Calculated properties

Calculations on KNiIO6 (space group P312) with HSE yield a high-frequency dielectric constant ε∞ of 3.93, a n of 1.98, a birefringence Δn of 0.600, a reflectivity below the band gap of 0.108 and an electronic polarizability volume of 15.2 Å³ per formula unit. With HSE, we obtain for Bi4Ti3O12 (space group Cc) a high-frequency dielectric constant ε∞ of 5.79, a n of 2.41, a birefringence Δn of 0.074, a reflectivity below the band gap of 0.170 and an electronic polarizability volume of 35.9 Å³ per formula unit. As measured, Bi4Ti3O12 (phase not stated) has a refractive index of 2.59 (single crystal). Calculations on hexagonal Tb2OSeF2 (space group P63/m, #176) with r²SCAN yield a high-frequency dielectric constant ε∞ of 4.43, a lattice contribution to the permittivity ε_latt of 8.97, a n of 2.11, a birefringence Δn of 0.176, a reflectivity below the band gap of 0.127 and an electronic polarizability volume of 12.3 Å³ per formula unit. Calculations on Zr3Pd4Bi4 (space group I-42m) with r²SCAN yield a high-frequency dielectric constant ε∞ of 20.7, a lattice contribution to the permittivity ε_latt of 3.13, a n of 4.55, a birefringence Δn of 0.080, a reflectivity below the band gap of 0.409 and an electronic polarizability volume of 55.4 Å³ per formula unit. Calculations on trigonal La6MgGe2Se14 (space group P3, #143) with HSE yield a high-frequency dielectric constant ε∞ of 7.26, a n of 2.69, a birefringence Δn of 0.035, a reflectivity below the band gap of 0.210 and an electronic polarizability volume of 98.5 Å³ per formula unit. Calculations on monoclinic Bi2RuO5 (space group P21/c, #14) with PBEsol+U yield a high-frequency dielectric constant ε∞ of 9.27, a n of 3.04, a birefringence Δn of 0.445, a reflectivity below the band gap of 0.256, an electronic polarizability volume of 20.2 Å³ per formula unit and a frequency of the highest polar LO mode of 707 cm⁻¹. With HSE, we obtain for triclinic Cu4O(AsO4)2 (space group P-1, #2) a high-frequency dielectric constant ε∞ of 3.65, a n of 1.91, a birefringence Δn of 0.131, a reflectivity below the band gap of 0.098 and an electronic polarizability volume of 20.3 Å³ per formula unit. Calculations on Sr4IrO6 (space group R-3c) with PBEsol+U yield a high-frequency dielectric constant ε∞ of 6.32, a lattice contribution to the permittivity ε_latt of 10.6, a n of 2.51, a birefringence Δn of 0.171, a reflectivity below the band gap of 0.186 and an electronic polarizability volume of 24.3 Å³ per formula unit. Calculations on hexagonal W3MoSe8 (space group P-6m2, #187) with HSE yield a high-frequency dielectric constant ε∞ of 11.6, a n of 3.41, a birefringence Δn of 1.305, a reflectivity below the band gap of 0.299 and an electronic polarizability volume of 46.2 Å³ per formula unit. Calculations on cubic Ba2PtZrO6 (space group Fm-3m, #225) with r²SCAN yield a high-frequency dielectric constant ε∞ of 5.53, a lattice contribution to the permittivity ε_latt of 14.2, a n of 2.35, a birefringence Δn of 0.000, a reflectivity below the band gap of 0.162 and an electronic polarizability volume of 19.9 Å³ per formula unit. Calculations on Ca5V3O13 (space group P63/m) with HSE yield a high-frequency dielectric constant ε∞ of 3.23, a n of 1.80, a birefringence Δn of 0.028, a reflectivity below the band gap of 0.081 and an electronic polarizability volume of 29.5 Å³ per formula unit. Calculations on defect chalcopyrite HgIn2Te4 with HSE yield a high-frequency dielectric constant ε∞ of 9.05, a n of 3.01, a birefringence Δn of 0.018, a reflectivity below the band gap of 0.251 and an electronic polarizability volume of 42.8 Å³ per formula unit. Measurements on HgIn2Te4 (defect stannite, I-42m) find an electronic permittivity of 8.57 (single crystal, in the basal plane, 300 K, infrared reflectivity). With HSE, we obtain for hexagonal Ba5V3O12F (space group P63/m, #176) a high-frequency dielectric constant ε∞ of 3.14, a n of 1.77, a birefringence Δn of 0.017, a reflectivity below the band gap of 0.077 and an electronic polarizability volume of 37.0 Å³ per formula unit. With HSE, we obtain for monoclinic BaZnFeF7 (space group P21/c, #14) a high-frequency dielectric constant ε∞ of 2.44, a n of 1.56, a birefringence Δn of 0.022, a reflectivity below the band gap of 0.048 and an electronic polarizability volume of 10.2 Å³ per formula unit. Calculations on monoclinic BiMgO3 (space group P21/c, #14) with r²SCAN (remark: has imaginary modes) yield a high-frequency dielectric constant ε∞ of 5.65, a n of 2.38, a birefringence Δn of 0.195, a reflectivity below the band gap of 0.166, an electronic polarizability volume of 9.28 Å³ per formula unit and a frequency of the highest polar LO mode of 642 cm⁻¹. Calculations on rhombohedral Cu4SnP10 (space group R3m, #160) with HSE yield a high-frequency dielectric constant ε∞ of 12.1, a n of 3.48, a birefringence Δn of 0.150, a reflectivity below the band gap of 0.307 and an electronic polarizability volume of 51.1 Å³ per formula unit.